{"formula": "wurtzite CdS", "sg": "P63mc", "xc": "r2SCAN+rVV10", "thermal pressure slope ∂P_th/∂T along a at room temperature [MPa/K]": 0.55, "b-axis thermal pressure coefficient at room temperature [MPa/K]": 0.55, "thermal pressure coefficient along the c axis at room temperature [MPa/K]": 0.51}
{"formula": "mullite-type Bi₂Al₄O₉", "xc": "DFT (r2SCAN)", "thermal pressure slope ∂P_th/∂T along a at room temperature [MPa/K]": 1.2, "b-axis thermal pressure coefficient at room temperature [MPa/K]": 1.9, "thermal pressure coefficient along the c axis at room temperature [MPa/K]": 1.8}
{"formula": "rhombohedral C2 Ca1 N2 O2", "sg": "R3c", "xc": "DFT (r2SCAN)", "thermal pressure slope ∂P_th/∂T along a at room temperature [MPa/K]": 1.8, "b-axis thermal pressure coefficient at room temperature [MPa/K]": 1.8, "thermal pressure coefficient along the c axis at room temperature [MPa/K]": 2.9}
{"formula": "orthorhombic Pd2 Si3 Y3", "sg": "Cmcm", "xc": "DFT (r2SCAN)", "thermal pressure slope ∂P_th/∂T along a at room temperature [MPa/K]": 3.3, "b-axis thermal pressure coefficient at room temperature [MPa/K]": 3.9, "thermal pressure coefficient along the c axis at room temperature [MPa/K]": 4.0}